Calculated properties

tetragonal barium triselenide in P-42_1m by r2SCAN+rVV10 => rms vibrational amplitude of barium in the c direction at 298 K 0.101 Å, rms displacement of Ba perpendicular to c at 298 K 0.124 Å, rms vibrational amplitude of selenium in the c direction at 298 K 0.120 Å, rms displacement of Se perpendicular to c at 298 K 0.110 Å
orthorhombic CoPTe in Pmn2_1 by r²SCAN => Co 3d projected DOS at the Fermi level (states/eV per Co atom) 0.16, P 3p projected DOS at the Fermi level (states/eV per P atom) 0.046, Te 5s projected DOS at the Fermi level (states/eV per Te atom) 0.013, Te 5p projected DOS at the Fermi level (states/eV per Te atom) 0.056
orthorhombic Zr3Rh4In in Pmma by r²SCAN => EFG Vzz (In) -1.26 ×10²¹ V/m², (Vxx − Vyy)/Vzz at the In site 0.64, magnitude of the In quadrupole coupling constant 23.5 MHz, highest-frequency In NQR line 3.78 MHz
hexagonal Zr4AlC2As in P-6m2 by GGA-PBEsol => DOS within ~0.2 eV of EF 0.516 states/eV per atom, modulus of rigidity (Hill average) 86.19 GPa, isotropic Young's modulus in the Voigt–Reuss–Hill (VRH) scheme 215.8 GPa, single-crystal elastic constant C11 240.9 GPa, single-crystal elastic constant C12 89.85 GPa, single-crystal elastic constant C13 99.32 GPa
Cs3Au3Tl in C2/m by r²SCAN => resistivity–mean free path product along the worst axis 176 ×10⁻¹⁶ Ω m²
CsMo2O2(PO4)(P2O7) in P2/c by r2SCAN+U => effective mass of holes in the c direction 11 m0, hole effective mass along the b axis 19 m0
tetragonal In2SiSe in I-42d by r2SCANh => net spin moment 0.00 μ_B/atom
amorphous Ge28Si9Se63 by a learned potential => density 3.927 g/cc, number density 32.571 atoms/nm³, MCN 2.729
hexagonal TiCoSi in P-62m by GGA-PBEsol => formation enthalpy -0.86 eV/atom
hexagonal lanthanum indium oxide in P6_3cm by r²SCAN => in-plane electron effective mass m*ab 0.40 m0, electron effective mass along [001] 0.53 m0
hexagonal NdMgPt in P-62m by r²SCAN => EFG Vzz (Mg) 0.76 ×10²¹ V/m², (Vxx − Vyy)/Vzz at the Mg site 0.49, magnitude of the Mg quadrupole coupling constant 3.66 MHz, highest-frequency Mg NQR line 1.05 MHz
tetragonal CeCoSb2 in P4/nmm by GAM (remark: doubtful: it includes the strain energy of another functional's geometry) => formation enthalpy -0.44 eV/atom
monoclinic Tl3AgU2Te6 in C2/m by r2SCAN+rVV10 => Tl 6s projected DOS at the Fermi level (states/eV per Tl atom) 0.004, Tl 6p projected DOS at the Fermi level (states/eV per Tl atom) 0.014, Ag 4d projected DOS at the Fermi level (states/eV per Ag atom) 0.008, U 6d projected DOS at the Fermi level (states/eV per U atom) 0.079, U 5f projected DOS at the Fermi level (states/eV per U atom) 0.85, Te 5s projected DOS at the Fermi level (states/eV per Te atom) 0.004
trigonal Cs3LaU2Se9 in P-3m1 by r2SCAN+rVV10 => formation enthalpy -1.47 eV/atom
Ca3Y3Pt4 in Amm2 by r²SCAN => resistivity–mean free path product along the worst axis 28.7 ×10⁻¹⁶ Ω m²
tetragonal BaPdSnGe2 in I4mm by r²SCAN => magnitude of the Ge quadrupole coupling constant 45.9 MHz, highest-frequency Ge NQR line 7.58 MHz